We ran DFT (r2SCAN) on Y2Au15In2 in R-3m and found that its energy above the ground-state hull is 99 meV per atom, its energy of cohesion is 3.68 eV per atom, its DOS at the Fermi level is 0.34 per eV per atom, its bare electronic specific heat coefficient γ is 15.0 mJ/(mol K²), its density is 14.72 g/cm3 and its spin-orbit-corrected formation energy per atom is -0.299 eV per atom.

We ran r2SCAN+rVV10 on TlCuAmSe3 in Cmcm and found that its energy above the ground-state hull is 23 meV per atom, its energy of cohesion is 3.82 eV per atom, its DOS at the Fermi level is 0.48 per eV per atom, its bare electronic specific heat coefficient γ is 6.84 mJ/(mol K²), its density is 8.09 g/cm3 and its spin-orbit-corrected formation energy per atom is -0.957 eV per atom.

We ran r2SCAN+rVV10 on Pt2VSe3 in P21/m and found that its energy above the ground-state hull is 258 meV per atom, its energy of cohesion is 4.59 eV per atom, its DOS at the Fermi level is 0.48 per eV per atom, its bare electronic specific heat coefficient γ is 6.78 mJ/(mol K²), its density is 9.00 g/cm3 and its spin-orbit-corrected formation energy per atom is -0.364 eV per atom.

We ran DFT (r2SCAN) on Pd3Au in I4/mmm and found that its energy above the ground-state hull is 0.0 meV per atom, its energy of cohesion is 3.99 eV per atom, its DOS at the Fermi level is 1.16 per eV per atom, its bare electronic specific heat coefficient γ is 10.96 mJ/(mol K²), its density is 13.76 g/cm3 and its spin-orbit-corrected formation energy per atom is -0.065 eV per atom.

When Y2MnIr4Ge3 in P-4m2 is calculated with DFT (r2SCAN), the energy above the ground-state hull is 39 meV per atom, the energy of cohesion is 5.98 eV per atom, the DOS at the Fermi level is 0.48 per eV per atom, the bare electronic specific heat coefficient γ is 11.3 mJ/(mol K²), the density is 11.46 g/cm3 and the spin-orbit-corrected formation energy per atom is -0.808 eV per atom.

We ran DFT (r2SCAN) on Ca2YS3 in Immm and found that its energy above the ground-state hull is 21 meV per atom, its energy of cohesion is 5.23 eV per atom, its DOS at the Fermi level is 0.28 per eV per atom, its bare electronic specific heat coefficient γ is 3.96 mJ/(mol K²) and its density is 3.31 g/cm3.

We ran DFT (r2SCAN) on NiRh2IrAl4 in R-3m and found that its energy above the ground-state hull is 39 meV per atom, its energy of cohesion is 5.60 eV per atom, its DOS at the Fermi level is 0.31 per eV per atom, its bare electronic specific heat coefficient γ is 5.76 mJ/(mol K²), its density is 9.00 g/cm3 and its spin-orbit-corrected formation energy per atom is -0.965 eV per atom.

We ran DFT (r2SCAN) on Ca3Ga4Ge2 in C2/m and found that its energy above the ground-state hull is 4 meV per atom, its energy of cohesion is 3.43 eV per atom, its DOS at the Fermi level is 0.24 per eV per atom, its bare electronic specific heat coefficient γ is 5.13 mJ/(mol K²) and its density is 4.47 g/cm3.

We ran DFT (r2SCAN) on ErZn5 in P63/mmc and found that its energy above the ground-state hull is 12 meV per atom, its DOS at the Fermi level is 0.25 per eV per atom, its bare electronic specific heat coefficient γ is 3.48 mJ/(mol K²) and its density is 8.36 g/cm3.

We ran r2SCAN+rVV10 on LaY2ScBi4 in P2/m and found that its energy above the ground-state hull is 41 meV per atom, its energy of cohesion is 4.49 eV per atom, its DOS at the Fermi level is 0.12 per eV per atom, its bare electronic specific heat coefficient γ is 2.32 mJ/(mol K²), its density is 7.90 g/cm3 and its spin-orbit-corrected formation energy per atom is -1.055 eV per atom.

When Zr4AgAu3 in P4mm is calculated with DFT (r2SCAN), the energy above the ground-state hull is 0.0 meV per atom, the energy of cohesion is 4.97 eV per atom, the DOS at the Fermi level is 0.52 per eV per atom, the bare electronic specific heat coefficient γ is 9.92 mJ/(mol K²), the density is 11.09 g/cm3 and the spin-orbit-corrected formation energy per atom is -0.505 eV per atom.

We ran DFT (r2SCAN) on Ta2NbRh in Ama2 and found that its energy above the ground-state hull is 0.0 meV per atom, its energy of cohesion is 7.30 eV per atom, its DOS at the Fermi level is 0.42 per eV per atom, its bare electronic specific heat coefficient γ is 4.00 mJ/(mol K²), its density is 13.62 g/cm3 and its spin-orbit-corrected formation energy per atom is -0.352 eV per atom.